Rb2PdF6 (Fm-3m) | PBEsol | lowest optical phonon at the zone centre (negative if imaginary) 56.34 cm⁻¹
cubic potassium calcium fluoride (KCaF3) (Pm-3m) | r2SCAN | lowest optical phonon at the zone centre (negative if imaginary) -39.34 cm⁻¹
orthorhombic TaW2Mo intermetallic (Pmmm) | EAM (force field) | lowest optical phonon at the zone centre (negative if imaginary) 119.8 cm⁻¹
half-Heusler NbFeBi | LDA | lowest optical phonon at the zone centre (negative if imaginary) 185.8 cm⁻¹
LaRuGa (P4/nmm) | r2SCAN | lowest optical phonon at the zone centre (negative if imaginary) 75.54 cm⁻¹
tetragonal Zn2SeTe (P-4m2), at 4 gigapascals | PBEsol | lowest optical phonon at the zone centre (negative if imaginary) 54.36 cm⁻¹ | mean lattice thermal conductivity at 300 K 12.40 W/(m K) | lattice thermal conductivity across the c axis at 300 K 12.79 W/(m K) | lattice thermal conductivity along the c axis at 300 K 11.63 W/(m K) | mean lattice thermal conductivity at 300 K with a single isotope of each element 12.96 W/(m K)
RhCoNiAl3 (P4mm) | PBEsol | lowest optical phonon at the zone centre (negative if imaginary) 136.7 cm⁻¹
half-Heusler LiCdP (F-43m) | PET-OMat-S+D3(BJ) (machine-learned potential) | lowest optical phonon at the zone centre (negative if imaginary) 219.9 cm⁻¹ | mean lattice thermal conductivity at 300 K 6.302 W/(m K) | mean lattice thermal conductivity at 300 K with a single isotope of each element 6.542 W/(m K)
rhombohedral strontium mercury oxide (SrHgO2) (R-3m), using the BaHgO2 cell parameters | PBEsol | lowest optical phonon at the zone centre (negative if imaginary) 71.08 cm⁻¹ | mean electronic relative permittivity 3.532 | long-wavelength refractive index (mean over directions) 1.879 | birefringence (extraordinary less ordinary index) 0.313
hexagonal titanium rhenium silicide (TiReSi) (P-62m), +2% uniaxial deformation along [0001] | PBE | lowest optical phonon at the zone centre (negative if imaginary) 142.1 cm⁻¹
TiWMoNi (F-43m) | PET-OMat-S (machine-learned potential) | lowest optical phonon at the zone centre (negative if imaginary) 146.9 cm⁻¹
nitratine (NaNO3) (R-3c) | PBEsol | lowest optical phonon at the zone centre (negative if imaginary) 67.99 cm⁻¹
rhombohedral GaAlAsSb (R3m), -0.8% isotropic strain within the (0001) plane | PBE | lowest optical phonon at the zone centre (negative if imaginary) 55.59 cm⁻¹
rock-salt YS (Fm-3m), +2% uniaxial strain along [110], other dimensions held | PET-OMat-S (machine-learned potential) | lowest optical phonon at the zone centre (negative if imaginary) 265.8 cm⁻¹
AlB2-type TaB2, -1% isotropic strain within the (11-20) plane | r2SCAN | lowest optical phonon at the zone centre (negative if imaginary) 410.6 cm⁻¹ | electron-phonon coupling constant λ 1.002 | electrons' mean free path at 300 K 6.267 nm
hexagonal La2O2S (P-3m1) | PBEsol | lowest optical phonon at the zone centre (negative if imaginary) 105.5 cm⁻¹ | mean lattice thermal conductivity at 300 K 11.41 W/(m K) | lattice thermal conductivity across the c axis at 300 K 12.56 W/(m K) | lattice thermal conductivity along the c axis at 300 K 9.122 W/(m K) | mean lattice thermal conductivity at 300 K with a single isotope of each element 11.43 W/(m K); vs experimental value: thermal conductivity 0.05 W/(cm K) (hexagonal, single crystal)
hexagonal ZnPt intermetallic (P-6m2), using the LiPt cell parameters | r2SCAN | lowest optical phonon at the zone centre (negative if imaginary) 118.8 cm⁻¹ | resistivity from phonons at 300 K (in the basal plane) 6.309 μΩ cm | resistivity from phonons at 300 K (along c) 4.066 μΩ cm | electrons' mean free path at 300 K 15.10 nm
cubic SrF2 | PBE (remark: doubtful) | lowest optical phonon at the zone centre (negative if imaginary) 202.5 cm⁻¹
NaN3 (R-3m), +3% uniaxial strain along [0001] | PBEsol (remark: doubtful) | lowest optical phonon at the zone centre (negative if imaginary) 119.4 cm⁻¹
AuPdIn (F-43m) | PET-MAD-S 1.6 (machine-learned potential) | lowest optical phonon at the zone centre (negative if imaginary) 110.2 cm⁻¹
hexagonal Ga2TeSe (P-6m2) | PBE+D3(BJ) | lowest optical phonon at the zone centre (negative if imaginary) 22.34 cm⁻¹
tetragonal Al3BN2P2 (P-4m2) | MACE-MPA-0+D3(BJ) (machine-learned potential) | lowest optical phonon at the zone centre (negative if imaginary) 157.6 cm⁻¹
trigonal TiSiC2 (P3m1), +1% uniaxial deformation along [0001] | PBEsol | lowest optical phonon at the zone centre (negative if imaginary) 196.7 cm⁻¹ | mean lattice thermal conductivity at 300 K 88.37 W/(m K) | lattice thermal conductivity across the c axis at 300 K 103.2 W/(m K) | lattice thermal conductivity along the c axis at 300 K 58.72 W/(m K) | mean lattice thermal conductivity at 300 K with a single isotope of each element 94.87 W/(m K)
L12 ScPt3 (Pm-3m) | PET-MAD-S 1.6 (machine-learned potential) | lowest optical phonon at the zone centre (negative if imaginary) 116.4 cm⁻¹
tetragonal Pt2Si | RPBE | lowest optical phonon at the zone centre (negative if imaginary) 125.4 cm⁻¹
YPb3 (Pm-3m) | r2SCAN | lowest optical phonon at the zone centre (negative if imaginary) 64.03 cm⁻¹
hexagonal diamond Si (P63/mmc), +0.75% shear strain between [1-100] and [11-20] | PET-MAD-S 1.6 (machine-learned potential) | lowest optical phonon at the zone centre (negative if imaginary) 119.3 cm⁻¹ | mean lattice thermal conductivity at 300 K 130.8 W/(m K) | lattice thermal conductivity across the c axis at 300 K 131.8 W/(m K) | lattice thermal conductivity along the c axis at 300 K 128.7 W/(m K) | mean lattice thermal conductivity at 300 K with a single isotope of each element 140.3 W/(m K); vs experimental value: unstrained Si (diamond cubic, Fd-3m): thermal conductivity 150 W/(m K) (300 K); unstrained Si (diamond, Fd-3m): thermal conductivity 148 W/(m K); unstrained Si (fcc, Fd-3m): thermal conductivity 148 W/(m K) (298 K)
fluorite-type Al2Cu (Fm-3m), -3% biaxial strain in the (001) plane | EAM (force field) | lowest optical phonon at the zone centre (negative if imaginary) 318.4 cm⁻¹
tetragonal Nb2W2CN (P4mm) | PET-MAD-S 1.6 (machine-learned potential) | lowest optical phonon at the zone centre (negative if imaginary) 112.0 cm⁻¹
rhombohedral indium gallium aluminum antimonide (InGa3AlSb5) (R3m) | PET-OMAD-S+D3(BJ) (machine-learned potential) | lowest optical phonon at the zone centre (negative if imaginary) 25.53 cm⁻¹
trigonal GeSSe (P3m1) | PET-OMat-S+D3(BJ) (machine-learned potential) | lowest optical phonon at the zone centre (negative if imaginary) 136.9 cm⁻¹
α-quartz SiO2 (P3121), -2.4% biaxial strain in the (0001) plane | PBEsol | lowest optical phonon at the zone centre (negative if imaginary) 130.2 cm⁻¹ | mean lattice thermal conductivity at 300 K 7.373 W/(m K) | lattice thermal conductivity across the c axis at 300 K 5.375 W/(m K) | lattice thermal conductivity along the c axis at 300 K 11.37 W/(m K) | mean lattice thermal conductivity at 300 K with a single isotope of each element 7.389 W/(m K); vs experimental value: unstrained SiO2 (low quartz, P3121): thermal conductivity 10 W/(m K) (single crystal, along c, 298 K); unstrained SiO2 (quartz, P3121): thermal conductivity 7.6 W/(m K) (293 K); unstrained SiO2 (α-quartz, P3121): thermal conductivity 7.5 W/(m K) (in the basal plane, 250 K)